First-principles data

perovskite-type rubidium niobate [Amm2, no. 38]; DFT (r2SCAN); lattice constant of the cubic crystal in r2SCAN: 4.04 Å; lowest polar frequency in r2SCAN: -272 cm⁻¹, negative if imaginary; depth of the deepest polar well in r2SCAN: 116.3 meV per formula unit; polarisation at the well's bottom in r2SCAN: 69.1 μC/cm²; polar mode's effective charge in r2SCAN: 12.24 e